* monoclinic SrCrO4: r²SCAN me* 9.60 mₑ
* Cd4S3Te (space group Pm), In substituting for Cd (site 2 of 4), 1 in 16: r²SCAN+D4 substitution energy E_sub 0.96 eV
* ordered Cd0.5Mg0.5S0.5Te0.5 (space group Pmm2), (100) in-plane biaxial strain of -1.5%: HSE calculated Eg 1.81 eV
* MgCdZn2Te4 (space group I-42m): r²SCAN shifted to the HSE06 gap with spin–orbit coupling ordinary-ray index of refraction at a wavelength of 589 nm 2.92, RI at 589 nm (along c) 2.90
* AgZn2BO4 (space group I-42m): PBEsol, with HSE06's band energies acoustic-phonon resistivity share ρac/ρ for electrons (nearest 5%) 5 %, momentum relaxation time τm of electrons 32 fs, mobility of electrons along the most favourable axis, calculated with full matrix elements 180 cm²/Vs, abs(S) at ne = 10¹⁸ cm⁻³ (same model) 300 μV K⁻¹, DOS effective mass m*d of electrons with HSE06 band energies 0.33 mₑ, μn in the basal plane of a hexagonal, trigonal or tetragonal structure 180 cm²/Vs
* Ru4Al3Ge (space group Pmmm): r²SCAN elastic constant C11 374 GPa, elastic constant C12 155 GPa, elastic constant C13 157 GPa, elastic constant C22 387 GPa, elastic constant C23 138 GPa, elastic constant C33 390 GPa
* Ba2Bi2O5(100) [P21/c]/ZrS2(0001) [P-3m1]: r²SCAN+rVV10 interfacial work of separation 0.624 J/m^2, d_min (film–substrate) 2.01 Å, interfacial dipole energy -1.90 eV
* SrPtBr6 (space group R-3): PBE0-1/3 calculated Eg 3.83 eV
* NaS2 (space group I-42d), As_S defect, 16e site (0.12, 0.65, 0.65): r²SCAN with HSE06 band edges no. of unpaired electrons for defect charge +1 0.00, no. of unpaired electrons for defect charge 0 1, no. of unpaired electrons for defect charge -1 0.00
* CoSn4 (space group P4/mmm): r²SCAN V/N 23.2 A^3/atom
* Ba2SeH2 (space group P-3m1), (10-11) surface, 6.9 Å film: GGA-PBEsol surface IP 3.54 eV
* CaAg2US4 (space group Cm): r²SCAN U spin moment magnitude (with SOC) 1.79 μB, total spin moment (SOC included) 1.88 μB per formula unit
* CaCo2F6 (space group P-31m): r²SCAN+U and HSE06 static relative permittivity 6.2
* Nb2PS10 (space group P21212), O_S defect, 4c site (0.19, 0.72, 0.07), most favorable growth conditions for this defect: r²SCAN+rVV10 with HSE06 band edges formation energy in the 0 charge state with the Fermi level at the valence band maximum 0.60 eV, formation energy in the -1 charge state with the Fermi level at the valence band maximum 1.99 eV, formation energy in the -2 charge state with the Fermi level at the valence band maximum 3.17 eV
* Na3AuIn3O8 (space group C2/m): r²SCAN calculated Eg 0.66 eV
* Sc3Ga4Al2 (space group C2/m): r²SCAN average interband contribution to Im(ε) in the 800–2500 nm range 35
* Y2WO6 (space group P212121), (001) surface, 2 O termination above O, from the bulk band edges: HSE surface electron affinity χ 4.15 eV
* ZnIn2Se4 (space group P-42m): r²SCAN+rVV10 (remark: without LO-TO splitting) ω_max(Γ) 216 cm^-1
* CaMg7Zn5 (space group Imm2): r²SCAN elastic constant C44 33.8 GPa, elastic constant C55 32.3 GPa, elastic constant C66 31.5 GPa
* KNa2TlCl6 (space group R3): r²SCAN+rVV10 V/N 27.0 A^3/atom
* BaRh2Si (space group Pmmn): r²SCAN product of resistivity and electron mean free path along the least favourable axis 57.8 ×10⁻¹⁶ Ω m²
* orthorhombic GeS2 (space group Fdd2), at 300 K: r²SCAN+rVV10 frequency at which the normalised accumulated lattice thermal conductivity for 100 nm crystallites reaches 50% 45 cm^-1, frequency at which the normalised accumulated lattice thermal conductivity for 100 nm crystallites reaches 90% 202 cm^-1
* Mn3Au5 (space group C2/m), double counting: fixed, bands: r2scan, kelvin: 600, wavelength: 5000: r²SCAN+DMFT at 600 K with a fixed double counting, paramagnetic, from the conductivity under 0.5 eV plasma energy ħω_p from σ1(ω) below 0.5 eV in dynamical mean-field theory 4.43 eV
* SrCdSi (space group P63/mmc): r²SCAN wavenumber of the lowest-lying optical phonon at the Brillouin zone centre (negative if imaginary) 73.25 cm^-1
* MgLa3O (space group Pm-3m): SCAN+rVV10 (remark: doubtful) mean density of states in a window of roughly ±0.2 eV centred on EF 0.640 states/eV per atom
* RbHg2AlSe4 (space group I222): r²SCAN+rVV10 shifted to the HSE06 gap calculated onset–gap separation (E_onset − E_gap) 0.60 eV, direct absorption edge (α = 10 μm⁻¹) 3.28 eV, coefficient of direct absorption for 589 nm light 0.00 per μm, ideal solar cell efficiency for a 0.5 μm thick absorber with direct absorption only 10.0 %
* La3ZnGaSe7 (space group P63), Ga_Zn defect: r²SCAN+rVV10 with HSE06 band edges zero-phonon transition energy for hole capture by the q = -1 defect 1.31 eV, lattice reorganization energy λ (h⁺ capture, initial q = -1) 0.46 eV, average vibrational quantum for hole capture by a center of charge -1 24 meV, lower bound on the Huang–Rhys factor S for hole capture in charge state -1 18.7, classical nonradiative hole-trapping barrier (defect charge -1 before capture) 0.40 eV, peak photon energy emitted if hole capture by the -1 charge state is radiative 0.86 eV
* Li3AlMo2O6(AsO4)2 (space group P-1), at T = 300 K: r²SCAN frequency at which the normalised accumulated lattice thermal conductivity for 100 nm crystallites reaches 50% 77 cm^-1, frequency at which the normalised accumulated lattice thermal conductivity for 100 nm crystallites reaches 90% 427 cm^-1
* Mg2AsN3 (space group Cmc21): r²SCAN averaged LO-phonon energy ELO 90 meV
* KCo2As2 (space group I4/mmm): GGA-PBEsol V/N 18.6 A^3/atom
* TlDySe2 (space group R-3m): r²SCAN+rVV10 modulus of rigidity (G) 27.4 GPa, E 68.7 GPa, Poisson's ratio (μ) 0.25, theoretical density 7.68 g/cm^3, bulk modulus 46.7 GPa, universal anisotropy factor AU 0.81; vs experiment: density 7.44 g/cm³ (α-NaFeO2 type, X-ray)
* Pd2Au2Sn (space group Imma): r²SCAN 4d-projected local density of states at the Fermi level per eV per palladium atom 0.33, 5d-projected local density of states at the Fermi level per eV per gold atom 0.11, 5s-projected local density of states at the Fermi level per eV per tin atom 0.12, 5p-projected local density of states at the Fermi level per eV per tin atom 0.59